{"formula": "Gd2O2(SO4)", "sg": "C2/c, #15", "xc": "r²SCAN", "maximum spin moment within an atomic sphere [μB]": 6.86, "energy difference E_non-AM − EAM between the most stable non-altermagnetic and altermagnetic orders [meV per magnetic atom]": -1.9}